Computed values

The 155Gd Mössbauer resonance in Gd$_{3}$Ni$_{2}$Hg$_{2}$ intermetallic [Cmmm] was studied in r2SCAN, where its site-averaged isomer shift δ$_{IS}$ (rel. to SmPd$_{3}$ source) equals 0.25 mm/s. Within r2SCAN, the 155Gd Mössbauer resonance in Gd$_{3}$Ni$_{8}$Al intermetallic [P6$_{3}$/mmc] is found to have a site-averaged isomer shift δ$_{IS}$ (rel. to SmPd$_{3}$ source) of 0.10 mm/s.